Calculated properties

With r2SCAN meta-GGA, we obtain for AlCrVC [P-3m1, #164] a net magnetic moment of 0.00 μB/formula unit. Calculations on CaIr2O6 [P-31m] with r2SCAN meta-GGA (remark: the magnetic order is undecided) yield a net magnetic moment of 0.00 μB/formula unit.